- Y4Au3Cd (space group P4/mmm), at the lattice parameters of Y4Au3Zn: HSE06 lowest optical-branch frequency at the BZ center (negative for an imaginary mode) 43.64 cm-1
- ordered Ga0.8Al0.2N (space group I-4m2), under 4 GPa pressure: PBEsol lowest optical-branch frequency at the BZ center (negative for an imaginary mode) 131.2 cm-1, direction-averaged lattice contribution to the thermal conductivity at 300 K 119.2 W/mK, lattice thermal conductivity perpendicular to the c axis at 300 K 137.4 W/mK, mean phonon thermal conductivity κph at 300 K, excluding phonon-isotope scattering 134.4 W/mK
- ScTl3C3 (space group P6_3/mmc): r2SCAN lowest optical-branch frequency at the BZ center (negative for an imaginary mode) -179.5 cm-1
- ScRhCuAu (space group Pmmm): PBEsol lowest optical-branch frequency at the BZ center (negative for an imaginary mode) 126.7 cm-1, electron-phonon coupling parameter 0.067, electron mean free path at 300 K 48.65 nm
- Mn2CoIn (space group F-43m), (111) plane strained biaxially by -0.5%: CHGNet 0.3.0 (machine-learned potential) (remark: not the ground state) lowest optical-branch frequency at the BZ center (negative for an imaginary mode) 123.7 cm-1
- Sb3AsO4F4 (space group P1): SevenNet-0+D3(BJ) (machine-learned potential) lowest optical-branch frequency at the BZ center (negative for an imaginary mode) 67.46 cm-1
- NiLiAs (space group F-43m): PBEsol lowest optical-branch frequency at the BZ center (negative for an imaginary mode) 220.6 cm-1
- RbTlIn2Cl4 (space group P2/m), (010) plane strained biaxially by +1.2%: PBEsol lowest optical-branch frequency at the BZ center (negative for an imaginary mode) -45.20 cm-1, relative permittivity εr (electronic contribution, averaged over directions) 4.251, isotropically averaged refractive index n(λ → ∞) 2.062
- K2AlTlTe4 (space group I-42m): r2SCAN+D3(BJ)-ATM lowest optical-branch frequency at the BZ center (negative for an imaginary mode) 43.89 cm-1
- BaCaBiBr (space group R-3m): PET-OMat-S (machine-learned potential) lowest optical-branch frequency at the BZ center (negative for an imaginary mode) 36.77 cm-1, direction-averaged lattice contribution to the thermal conductivity at 300 K 1.007 W/mK, lattice thermal conductivity perpendicular to the c axis at 300 K 1.005 W/mK, lattice thermal conductivity κL along c at 300 K 1.010 W/mK, mean phonon thermal conductivity κph at 300 K, excluding phonon-isotope scattering 1.009 W/mK
- ordered SrGa1.5Al2.5 (space group P-4m2): PET-MAD-S 1.6 (machine-learned potential) lowest optical-branch frequency at the BZ center (negative for an imaginary mode) 48.17 cm-1
- In5N4P (space group R3m), under 10 GPa pressure: SevenNet-l3i5 (machine-learned potential) lowest optical-branch frequency at the BZ center (negative for an imaginary mode) 27.70 cm-1
- TiCo2Si (space group Fm-3m): MACE-MPA-0 (machine-learned potential) lowest optical-branch frequency at the BZ center (negative for an imaginary mode) 197.3 cm-1
- Zr2AgGa (space group P4/mmm): HISS lowest optical-branch frequency at the BZ center (negative for an imaginary mode) 104.6 cm-1
- Pt4Au (space group I4/m): r2SCAN lowest optical-branch frequency at the BZ center (negative for an imaginary mode) 86.80 cm-1
- Sc2CdGa (space group Fm-3m): MACE-MPA-0 (machine-learned potential) lowest optical-branch frequency at the BZ center (negative for an imaginary mode) 103.3 cm-1